The (0001) surface of TiCo3 (R-3m) (6.1 Å film) was studied in r2SCAN meta-GGA (remark: doubtful), where its net magnetization equals 0.79 μB/atom. Within r²SCAN-L, CeB4 (cerium tetraboride) (P4/mbm, No. 127) is found to have a net magnetization of 0.00 μB/atom. Fe3N2 (Pbcm) was studied in r2SCAN meta-GGA, where its net magnetization equals 0.00 μB/atom. Within r2SCAN meta-GGA, Mo6Zn3GeN2 (R32, No. 155) is found to have a net magnetization of 0.00 μB/atom. LiWO3 (C2/m) was studied in r²SCAN+U, where its net magnetization equals 0.00 μB/atom. Sr3RuSb3 (C2/m, No. 12) was studied in r2SCAN meta-GGA, where its net magnetization equals 0.00 μB/atom. FeAl (P4/mmm) was studied in r2SCAN meta-GGA, where its net magnetization equals 0.00 μB/atom. La2Mn2O3S2 (I4/mmm, No. 139) was studied in rev-vdW-DF2+SOC (remark: not the ground state), where its net magnetization equals 1.04 μB/atom. Within r2SCAN meta-GGA, Ag6InF12 (R-3, No. 148) is found to have a net magnetization of 0.16 μB/atom. C24H22CuN4O10S2 (P-1) was studied in r²SCAN+rVV10, where its net magnetization equals 0.02 μB/atom. Within r2SCAN meta-GGA, VZr2S6 (P-31m) is found to have a net magnetization of 0.11 μB/atom. Within r2SCAN meta-GGA, W2Co4CuNi (P4/nmm, No. 129) (on the lattice of W2Rh4CuNi) is found to have a net magnetization of 0.70 μB/atom. UTi2O6 (C2/m) was studied in EV93, where its net magnetization equals 0.22 μB/atom. Within r²SCAN+rVV10, Rb2Co3Ga13 (Amm2, No. 38) is found to have a net magnetization of 0.00 μB/atom. Within GAM, SrPr2Sc2O7 (I4/mmm, No. 139) is found to have a net magnetization of 0.33 μB/atom. Within r2SCAN meta-GGA, LaCuO2 (P63/mmc, No. 194) is found to have a net magnetization of 0.00 μB/atom. Within r2SCAN meta-GGA, Mn2Cu9Sb (P4/mmm, No. 123) is found to have a net magnetization of 0.74 μB/atom. Within r2SCAN meta-GGA, Th5Np3S8 (R-3m, No. 166) is found to have a net magnetization of 0.73 μB/atom. Within r²SCAN+U+rVV10, AgMnSbCl6 (P-31c, No. 163) is found to have a net magnetization of 0.00 μB/atom. Ag2Mn3S6 (C2/m, No. 12) was studied in r2SCAN meta-GGA, where its net magnetization equals 1.00 μB/atom. Within r2SCAN meta-GGA, Li3RuO4 (P2/c, No. 13) is found to have a net magnetization of 0.00 μB/atom. Within r²SCAN+rVV10, Cs2Pb2Te3 (C2/c, No. 15) is found to have a net magnetization of 0.00 μB/atom. Within r2SCAN meta-GGA, RhPt9Ga2 (P4/mmm, No. 123) is found to have a net magnetization of 0.00 μB/atom. Within r2SCAN meta-GGA, Ni8GeSi7 (P-1, No. 2) is found to have a net magnetization of 0.00 μB/atom.